Simulation summary

Calculations on Ir2O7Pr2 pyrochlore with r2SCAN yield a total moment (4f moments not included) of 0.00 μB per formula unit.

With r2SCAN, we obtain for Pr5Si4 in P4_12_12 a total moment (4f moments not included) of 1.96 μB per formula unit, a magnetic polarization J with 4f moments omitted of 0.094 T and a percentage spin polarisation at EF without 4f moments of 21.